Li3Sb in Fm-3m, -1% uniaxial strain along [111]
functional: DFT-PBEsol
softest optical mode frequency at q = 0 (negative if unstable): 180.1 cm-1

AlB₂P₂As in I-4m2
functional: PET-OMAD-S (machine-learned potential)
softest optical mode frequency at q = 0 (negative if unstable): 142.6 cm-1
average lattice thermal conductivity at 300 K: 108.2 W/(m·K)
κL perpendicular to c at 300 K: 129.4 W/(m·K)
isotopically pure lattice thermal conductivity κ_pure at 300 K, averaged over x, y and z: 110.3 W/(m·K)